{"formula": "Rb₂HgO₂(001)/RuSi(100) stack", "xc": "r²SCAN+rVV10", "W_sep [J m⁻²]": 0.48, "minimum atom–atom distance between film and substrate [Å]": 1.97, "dipole-induced potential shift at the interface [eV]": -2.63}
{"formula": "(101̄0)-oriented hexagonal Bi₃TiBa surface", "sg": "P6₃/mmc", "case": "film thickness 13.0 Å", "xc": "PBEsol", "calculated bandgap energy [eV]": 0.00}
{"formula": "monoclinic gallium(III) oxide", "case": "complex formed by a Ge dopant on a Ga site and H at an interstitial site", "xc": "HSE06", "metastable charge-state transition level (+1/0) referenced to the VBM [eV]": 3.02, "metastable charge-state transition level (+1/0) under the CBM [eV]": 1.16}
{"formula": "triclinic In₃Ba₈", "sg": "P1̄", "xc": "r2SCAN", "calculated bandgap energy [eV]": 0.00}
{"formula": "orthorhombic NaLaTi₂O₆ (sodium lanthanum titanate)", "sg": "Pmn2₁", "xc": "r2SCAN", "hole eff. mass (a direction) [m_0]": 3.2, "hole effective mass along the c axis [m_0]": 3.3, "hole effective mass along the b axis [m_0]": 4.4}
{"formula": "triclinic ZnAs₂F₁₂", "sg": "P1̄", "case": "isolated sheet, 1-layer-thick film", "xc": "rVV10", "formation energy [eV per atom]": -2.14}
{"formula": "trigonal HgBa₃Na₂As₂S₂", "sg": "P3̄m1", "xc": "r2SCAN", "formation energy [eV per atom]": -1.40}
{"formula": "monoclinic RbSb₂", "sg": "C2/m", "case": "temp. 600 K", "xc": "r²SCAN+rVV10", "lattice thermal conductivity (κ_l) along [100] [W/m·K]": 0.30, "κ_lat (b axis) [W/m·K]": 0.65, "LTC along the c-axis [W/m·K]": 0.33}